Computed values

Task: estimate the DFT-r2SCAN result for B3 Ca1 H1 O6 (space group No. 33).
Answer: elastic constant (C11) 197 GPa, elastic constant (C12) 80.1 GPa, elastic constant (C13) 61.4 GPa, elastic constant (C22) 155 GPa, elastic constant (C23) 62.4 GPa and elastic constant (C33) 192 GPa

Task: estimate the DFT-r2SCAN result for a random solid solution of Bi₀.₇₅Eu₀.₂₅VO₄ (space group No. 141).
Answer: mean sizes of spin moments in atomic spheres (Eu) 5.94 μB

Q: What does r²SCAN+rVV10 with HSE06 band edges give for P3121 GeO2(10-10) on I41/amd TiO2(101)?
A: The valence offset (film less substrate) is -0.84 eV and the conduction offset (film less substrate) is 1.00 eV.

Task: estimate the HSE06+SOC result for electrons in BaSrTa2O7 (space group Immm).
Answer: Seebeck coefficient at 300 K (doping 1e+18 per cm³) -479 μV/K, Seebeck coefficient at 300 K (doping 1e+19 per cm³) -281 μV/K, Seebeck coefficient at 300 K (doping 1e+20 per cm³) -100 μV/K and Seebeck coefficient at 300 K (doping 1e+21 per cm³) -20 μV/K

Task: estimate the DFT-PBEsol result for V5CuSi2 (space group P-4m2).
Answer: energy of formation -0.38 eV/atom

Task: estimate the DFT-r2SCAN result for YScW2N6 (space group C2/c).
Answer: field gradient Vzz (W) 21.7 ×10²¹ V/m² and field gradient's asymmetry (W) 0.38

Q: What does r²SCAN with HSE06 band edges give for V on Hf's site in Ca2HfO4 (space group Pbam)?
A: The emission width at 300 K (electron capture at charge +1) is 0.74 eV.

Task: estimate the r²SCAN+SOC result for p-type carriers in thorium aluminum carbide (ThAl₄C₄) (space group No. 87) (remark: The undoped crystal's own electrons and holes change the coefficient by 10 μV/K or more up to 10¹⁹ per cm³ at 300 K, up to 10²⁰ at 600 K and up to 10²⁰ at 900 K, and the second set's often at heavier doping and lower temperature too. Those values, of which some even have their sign reversed, hang on the gap, and on giving electrons and holes the same relaxation time. r2SCAN usually makes a gap too narrow. HSE06 gives these bands a gap of 0.35 eV).
Answer: Seebeck coefficient at 900 K (doping 1e+18 per cm³) -56 μV/K, Seebeck coefficient at 900 K (doping 1e+19 per cm³) -46 μV/K, Seebeck coefficient at 900 K (doping 1e+20 per cm³) 58 μV/K and Seebeck coefficient at 900 K (doping 1e+21 per cm³) 159 μV/K

Q: What does DFT-r2SCAN give for francium thallium fluoride (Fr₂TlF₅) (space group No. 123)?
A: The field gradient Vzz (Fr) is 12.8 ×10²¹ V/m², the field gradient's asymmetry (Fr) is 0.49, the field gradient Vzz (Tl) is 22.7 ×10²¹ V/m² and the field gradient's asymmetry (Tl) is 0.00.

Task: estimate the PBEsol+DMFT result for intermetallic NiCo₂Sn₂ (space group No. 187) (remark: not the ground state).
Answer: largest lasting moment of a d shell in the paramagnet 0.669 μB, largest instantaneous moment of a d shell 1.522 μB and mass enhancement of the quasiparticles 2.198

Q: What does DFT-r2SCAN give for ordered Sr₀.₅Ca₀.₅PdGa (space group No. 164)?
A: The reflectance (450 nm) is 62 %, the reflectance (550 nm) is 65 %, the reflectance (633 nm) is 65 % and the reflectance (650 nm) is 67 %.

Q: What does DFT-r2SCAN give for Rh1 S1 Te1 (space group No. 14)?
A: The electrons per atom (filled shells, Rh 4d) is 8.1, the band centre from the Fermi level (filled shells, Rh 4d) is -3.38 eV, the electrons per atom (filled shells, Te 5s) is 1.8, the band centre from the Fermi level (filled shells, Te 5s) is -12.43 eV, the electrons per atom (filled shells, Te 5p) is 3.9 and the band centre from the Fermi level (filled shells, Te 5p) is -4.46 eV.

Q: What does DFT-HSE06 give for magnesium lanthanum cobalt phosphide (MgLaCo₂P₂) (space group No. 164)?
A: The calculated band gap is 0.00 eV.

Task: estimate the r²SCAN+rVV10 shifted to the HSE06 gap result for cesium uranium selenide (Cs₂USe₃) (space group No. 63).
Answer: calculated onset above band gap 0.33 eV, onset of direct absorption at 10 per μm 3.72 eV, direct absorption at 589 nm 0.00 per μm and efficiency of an ideal solar cell 0.5 μm thick by direct absorption 2.8 %

Q: What does DFT-r2SCAN give for intermetallic AgAuSn₂ (space group No. 11)?
A: The interband ε2 (0.5 eV) is 121, the interband ε2 (0.75 eV) is 85, the interband ε2 (1 eV) is 58, the interband ε2 (1.25 eV) is 42, the interband ε2 (1.5 eV) is 34 and the interband ε2 (2 eV) is 24.

Q: What does DFT-r2SCAN give for scandium zirconium phosphide (ScZr₂P₃) (space group No. 62)?
A: The interband ε2 (3 eV) is 12 and the interband ε2 (5 eV) is 9.6.

Q: What does r²SCAN+rVV10 shifted to the HSE06 gap give for Br4 H2 Sr1 (space group No. 122)?
A: The refractive index at long wavelengths is 1.84, the electronic permittivity is 3.40, the refractive index at 589 nm is 1.88, the birefringence at long wavelengths is 0.185, the birefringence at 589 nm is 0.201 and the Abbe number is 33.

Q: What does r²SCAN with HSE06 band edges give for the HfRh₃/Si(001) interface (remark: this method failed its lab check)?
A: The electron barrier is 0.60 eV and the hole barrier is 0.52 eV.

Q: What does DFT-r2SCAN give for anti-CdI2-type dititanium monoxide (uniaxially strained by +2% along [1-100])?
A: The lowest optical phonon at the zone centre (negative if imaginary) is 164.9 cm⁻¹.

Q: What does CHGNet 0.3.0 (machine-learned potential) give for Ge1 O8 Sr1 Ta2 (space group No. 12) (remark: without LO-TO splitting)?
A: The top optical phonon is 880 cm-1.

Q: What does DFT-r2SCAN give for Li2SO4·H2O (space group P21)?
A: The electronic permittivity is 2.19, the ionic permittivity is 3.06, the refractive index is 1.48, the birefringence is 0.031, the reflectance below the gap is 0.038 and the electronic polarisability is 6.95 Å³ per formula unit.
When it is measured, the refractive index is 1.488 (at 589 nm, greatest principal value) and the size of the birefringence is 0.025 (single crystal, at 532 nm).

Q: What does DFT-r2SCAN give for intermetallic KSrBi (space group No. 129)?
A: The onset of strong absorption (10 per μm) is 2.029 eV, the reflectance at 589 nm is 29.36 %, the refractive index at 589 nm is 3.267, the extinction coefficient at 589 nm is 0.543, the refractive index at 193 nm is 1.089 and the extinction coefficient at 193 nm is 0.968.

Q: What does DFT (LDA) give for LaLuGeN2O2 (space group P3m1)?
A: The calculated smallest direct gap is 1.347 eV.

Task: estimate the DFT-PBEsol result for beryllium zinc cadmium telluride (BeZn₂CdTe₄) (space group No. 6) (remark: without LO-TO splitting).
Answer: top optical phonon 438 cm-1

Q: What does r²SCAN with HSE06 band edges give for Mo on the N site (Mo_N) in magnesium molybdenum nitride (MgMoN₂) (space group No. 194) (at the chemical potential limit most favorable to the defect)?
A: The formation energy with Fermi level at valence band top (charge +2) is 10.80 eV, the formation energy with Fermi level at valence band top (charge 0) is 10.89 eV, the formation energy with Fermi level at valence band top (charge -1) is 11.49 eV, the formation energy with Fermi level at valence band top (charge -2) is 12.65 eV and the formation energy with Fermi level at valence band top (charge -3) is 14.38 eV.

Task: estimate the DFT-r2SCAN result for intermetallic HfCoRhCu (space group No. 47).
Answer: elastic constant (C11) 247 GPa, elastic constant (C12) 147 GPa, elastic constant (C13) 160 GPa, elastic constant (C22) 266 GPa, elastic constant (C23) 122 GPa and elastic constant (C33) 305 GPa

Q: What does DFT-r2SCAN give for lithium thallium actinium oxide (LiTl₄AcO₈) (space group No. 160)?
A: The nearest neighbours (Li–O) is 1.97 Å, the nearest neighbours (Tl–O) is 2.13 Å and the nearest neighbours (Ac–O) is 2.36 Å.

Task: estimate the DFT-r2SCAN result for Nb6C5As (space group P-31m).
Answer: density 7.782 g/cm³, mean distance to the nearest neighbour 2.257 Å, lattice constant a 5.565 Å, lattice constant c 5.509 Å and mean distance from the As site to its 6 nearest neighbours 2.489 Å

Task: estimate the DFT-HSE06 result for intermetallic LiAl₂ (space group No. 225).
Answer: energy of formation 0.20 eV/atom

Q: What does DFT-r2SCAN give for OsO(PO4) (space group C2/c)?
A: The volume is 12.3 Å³/atom.

Q: What does DFT-r2SCAN give for calcium gold silicide (Ca₃Au₈Si₃) (space group No. 12)?
A: The permittivity at 633 nm (ε1) is -7.2 and the permittivity at 633 nm (ε2) is 17.

Task: estimate the DFT-r2SCAN result for Hf1 N1 P1 Zn1 (space group No. 166).
Answer: cohesive energy with spin-orbit coupling 5.00 eV/atom